Calculated properties

formula  symmetry  case  method  remark  result  experiment
K2BrF  P4/mmm  -  DFT-PBEsol  -  theoretical density 2.547 g cm⁻³; mean distance to the closest neighbouring atom 3.067 Å; avg. distance from F to its 6 NNs 3.068 Å; avg. distance from Br to its 6 NNs 3.068 Å  -
AcPaO₄  I4₁/amd  spin-unpolarized  DFT-r2SCAN  -  theoretical density 9.79 g cm⁻³; cohesive energy 7.40 eV atom⁻¹  -
MgCl2  P-31m  gap: HSE06, wavelength: 589, thickness: 500  r2SCAN with independent particles and HSE06's gap, at long wavelengths  -  n(0) (IPA) 1.74; long-wavelength birefringence in the independent-particle approximation 0.007  MgCl2 (R-3m): refractive index 1.675 (at 589 nm)
A15 V3Ir  Pm-3n  -  DFT-PBEsol  -  frequency of the lowest Γ-point optical mode (negative values denote imaginary frequencies) 136.6 cm^-1; λep 0.328; electron mean free path (EMFP) at 300 K 5.615 nm  -
SrTc₂O₆  P3̄1m  -  DFT-r2SCAN  the magnetic order is undecided  net spin moment 0.00 μ_B/atom  -
Ge₂CO₂  I4̄m2  nanosheet, 1L  r2SCAN+D3(BJ)  -  cleavage energy 0.45 J m⁻²  -
Cr₂VF₆  P2₁/c  -  a test of r2SCAN's magnetic order (no splitting calculated)  -  mean altermagnetic spin-splitting energy calculated with the HSE06 hybrid functional 0.000 eV  -
Ir2Pd2GeSi  P3m1  -  DFT-PBE  -  calculated VBM–CBM gap 0.00 eV  -